MgPd₂As (Fm-3m, cubic)
functional: WC
remark: without LO-TO splitting
highest zone-center phonon frequency: 266 cm-1

Gd₃NbO₇ (010) (Cmcm)/HfZrO₄ (001) (P-1) [baddeleyite (001)] interface, coincidence cell 2
functional: r2SCAN+rVV10
work of separation: 1.93 J/m²
shortest distance across: 2.06 Å
interface dipole: -0.0627 eV

Sc₂OSeF₂ (R-3m, rhombohedral)
functional: RS-DDH+SOC
calculated band gap: 2.66 eV

BaPdZn₂Ga (Imm2, orthorhombic)
functional: r²SCAN
quadrupole coupling size (Pd): 113 MHz
highest NQR line (Pd): 33.9 MHz
field gradient Vzz (Ga): 3.16 ×10²¹ V/m²
field gradient's asymmetry (Ga): 0.54
quadrupole coupling size (Ga): 13.1 MHz
highest NQR line (Ga): 6.85 MHz

Cu2CdSn3S8 (R-3m)
functional: r²SCAN
formation energy: -0.52 eV/atom

Ba₅Ag₄In (P4/mmm, tetragonal)
functional: r²SCAN
colour CIELAB (L*): 67
colour CIELAB (a*): -1
colour CIELAB (b*): -18
colour CIELAB (C*): 18

Ti₂AsTe₂ (R-3m, rhombohedral)
functional: r2SCAN+rVV10
unscreened plasma energy of free electrons: 3.20 eV
least unscreened plasma energy over polarisations: 1.97 eV
lowest plasmon: 18.37 eV
sunlight absorbed by an opaque piece: 54 %
daylight through a 10 nm film: 29 %
width of hyperbolic range: 0.00 eV

MgPd₉Sb₂ (P4/mmm, tetragonal)
functional: r²SCAN
formation energy: -0.43 eV/atom